| Compound | Space group | Theory | Density by the RPA [g/cm³] |
|---|---|---|---|
| alpha-Ga4GeO8 | C2/m | derived from the RPA on the volume (on r2SCAN's orbitals) | 5.659 |